Simulation summary

[r2SCAN+U] V2O3F (space group #74), at 300 K: Λ_median of heat-carrying phonons = 35 nm, median heat-carrier speed = 4.1 km s⁻¹, median relaxation time of heat-carrying phonons = 7.4 ps
[r2SCAN+rVV10] Hg2GeO4 (space group #70), at 600 K: Λ_median of heat-carrying phonons = 6.2 nm, median heat-carrier speed = 1.7 km s⁻¹, median relaxation time of heat-carrying phonons = 4.4 ps
[DFT (r2SCAN)] zinc-blende GaN, at 300 K: Λ_median of heat-carrying phonons = 290 nm, median heat-carrier speed = 4.0 km s⁻¹, median relaxation time of heat-carrying phonons = 50 ps
[DFT (r2SCAN)] inverse spinel Mg2SnO4 (space group #74), at 600 K: Λ_median of heat-carrying phonons = 46 nm, median heat-carrier speed = 3.9 km s⁻¹, median relaxation time of heat-carrying phonons = 11 ps
[r2SCAN+U] NbVO4 (space group #12), at 300 K: Λ_median of heat-carrying phonons = 50 nm, median heat-carrier speed = 3.5 km s⁻¹, median relaxation time of heat-carrying phonons = 12 ps
[DFT (r2SCAN)] InIrO4 (space group P2/c), at 300 K: Λ_median of heat-carrying phonons = 57 nm, median heat-carrier speed = 2.8 km s⁻¹, median relaxation time of heat-carrying phonons = 18 ps
[r2SCAN+U] CoPtO2 (space group R-3m), at 600 K: Λ_median of heat-carrying phonons = 64 nm, median heat-carrier speed = 3.6 km s⁻¹, median relaxation time of heat-carrying phonons = 18 ps
[r2SCAN+U] Sr4Mn3O10 (space group #64), at 300 K: Λ_median of heat-carrying phonons = 7.1 nm, median heat-carrier speed = 2.8 km s⁻¹, median relaxation time of heat-carrying phonons = 2.6 ps
[DFT (r2SCAN)] Na2ZrGe2O7 (space group #2), at 300 K: Λ_median of heat-carrying phonons = 4.6 nm, median heat-carrier speed = 2.4 km s⁻¹, median relaxation time of heat-carrying phonons = 1.9 ps
[r2SCAN+rVV10] AgMg2AlSe4 (space group #121), at 300 K: Λ_median of heat-carrying phonons = 63 nm, median heat-carrier speed = 1.9 km s⁻¹, median relaxation time of heat-carrying phonons = 32 ps
[DFT (r2SCAN)] ZnNbO3F (space group C2/m), at 300 K: Λ_median of heat-carrying phonons = 21 nm, median heat-carrier speed = 2.9 km s⁻¹, median relaxation time of heat-carrying phonons = 6.5 ps
[r2SCAN+U] low-temperature 4H-SrMnO3, at 300 K: Λ_median of heat-carrying phonons = 4.0 nm, median heat-carrier speed = 2.6 km s⁻¹, median relaxation time of heat-carrying phonons = 1.8 ps